Computed values

| crystal | space group | theory | result |
|---|---|---|---|
| AuAgB₂S₄ | I4̄, tetragonal | PET-MAD-S 1.6 (machine-learned potential) | volume of the conventional unit cell 255.8 Å³; number of atoms in the cell 16; volume per atom 15.99 Å³ |
| α-quartz silicon dioxide | - | WC | volume of the conventional unit cell (9 atoms) 108.4 Å³ |
| YC4 | Cmcm | DFT (r2SCAN) | volume of the conventional unit cell (Z = 4) 227.6 Å³ |
| Sr$_3$CdPb$_2$ | P$\bar{3}$m1, No. 164 | DFT (r2SCAN) | volume of the conventional unit cell 202.4 Å³; number of formula units Z 1; volume per atom 33.73 Å³ |
| Sn$_2$SiN$_4$ | Imma, No. 74 | PET-OMAD-S+D3(BJ) (machine-learned potential) | volume of the conventional unit cell (Z = 4) 315.7 Å³ |
| In$_2$BNSb$_2$ | Cm, No. 8 | hybrid DFT (HSE06) | volume of the conventional unit cell 260.8 Å³; number of atoms in the cell 12; volume per atom 21.73 Å³ |
| Zn4(C2O4)(PO4)2·2H2O | P21/c | r2SCAN+rVV10 | volume of the conventional unit cell 513.8 Å³; number of formula units Z 2 |
| Ir$_{2}$PrB$_{2}$ | No. 70 | DFT (r2SCAN) | volume of the conventional unit cell 605.6 Å³; number of atoms in the cell 40 |
| Ga$_5$Sb$_2$AsSe$_3$ | Pmm2, No. 25 | PET-OMAD-S (machine-learned potential) | volume of the conventional unit cell 291.4 Å³; number of atoms in the cell 11; volume per atom 26.49 Å³ |
| CaTaO$_3$ | P4/mbm, No. 127 | r2SCAN+D3(BJ)-ATM | volume of the conventional unit cell 122.2 Å³; number of formula units Z 2 |
| Ta$_2$AuAl | Cmm2, No. 35 | rSCAN | volume of the conventional unit cell 136.8 Å³; number of atoms in the cell 8 |
| Au$_3$BiSe$_4$ | C2/m, No. 12 | DFT (PBEsol) | volume of the conventional unit cell (16 atoms) 360.3 Å³ |